Computed values

r2SCAN+U gives Cs2KV3F12 (space group P-1, triclinic) a minimum vanadium–fluorine bond distance d_min of 1.87 Å, a minimum potassium–fluorine bond distance d_min of 2.65 Å and a minimum cesium–fluorine bond distance d_min of 2.90 Å.